Ti₄ZnN₂ (P6₃/mmc, #194)
functional: r²SCAN, with independent particles
film's extinction coefficient k at 193 nm: 2.21
film's refractive index n at 193 nm: 1.62

calcite-type ferric borate (R-3c, #167)
functional: r²SCAN with the gap of HSE06, with independent particles
film's extinction coefficient k at 193 nm: 0.66
film's refractive index n at 193 nm: 1.53

TiSb2O5 (C2/c)
functional: r²SCAN+rVV10 with the gap of HSE06, with independent particles
film's extinction coefficient k at 193 nm: 1.19
film's refractive index n at 193 nm: 2.65

HfAuSn (F-43m, #216)
functional: r²SCAN, with independent particles
film's extinction coefficient k at 193 nm: 2.10
film's refractive index n at 193 nm: 1.12
thickness for an optical density of 3 at 193 nm: 53 nm

V8O (P42/mnm)
functional: r²SCAN+rVV10, with independent particles
film's extinction coefficient k at 193 nm: 2.39
film's refractive index n at 193 nm: 0.83

RaV13O18 (P1)
functional: r²SCAN+U with the gap of HSE06, with independent particles
film's extinction coefficient k at 193 nm: 0.38
film's refractive index n at 193 nm: 2.24

Re₂RuOs (P-6m2, #187)
functional: r²SCAN, with independent particles
film's extinction coefficient k at 193 nm: 3.14
film's refractive index n at 193 nm: 1.20
thickness for an optical density of 3 at 193 nm: 35 nm

NiV2O6 (C2/m)
functional: r²SCAN with the gap of HSE06, with independent particles
film's extinction coefficient k at 193 nm: 1.43
film's refractive index n at 193 nm: 2.29

FePdP (P-62m, #189)
functional: r²SCAN, with independent particles
film's extinction coefficient k at 193 nm: 1.90
film's refractive index n at 193 nm: 2.26